r2SCAN gives ordered Sc0.5Al0.5N in No. 26 a Fröhlich coupling constant α for electrons of 1.83, a conduction-band polaron binding energy of 174 meV, an electron polaron effective mass of 3.1 m0, a hole Fröhlich coupling constant of 1.44, a hole polaron binding energy of 136 meV and a hole polaron effective mass of 1.8 m0.

r2SCAN gives rhombohedral NdOF in R-3m a Fröhlich coupling constant α for electrons of 4.28, a conduction-band polaron binding energy of 271 meV, a hole Fröhlich coupling constant of 6.40 and an average energy of the polar longitudinal-optic modes of 60 meV.